Computed values

crystal & symmetry & theory & remark & result \\
\hline
a-Si–C–O–H (51 at.% Si, 25 at.% C, 5 at.% O and 19 at.% H, 1.943 g/cc) & - & r2SCAN with HSE06's shift & a learned potential made the glass; this method failed a lab check: refractive index & refractive index at 633 nm 2.596 \\
monoclinic Pb₂TeSe₆ & C2/m, #12 & rVV10 & - & volume 29.1 Å³ per atom \\
monoclinic SrCa₂Sn₃Te₆ & C2/m, #12 & r2SCAN+rVV10 & - & elastic constant (C44) 47.7 GPa; elastic constant (C55) 20.7 GPa; elastic constant (C66) 17.0 GPa; elastic constant (C15) 13.1 GPa; elastic constant (C25) -8.4 GPa; elastic constant (C35) -8.0 GPa \\
monoclinic SrCu(TeO₃)₂ & C2/c, #15 & r²SCAN & - & gap slope with pressure -3.5 meV/GPa; theoretical gap slope with log volume 0.16 eV; theoretical least direct gap slope with log volume 0.18 eV; log moment slope with log volume -0.07; hydrostatic bulk modulus 45.5 GPa \\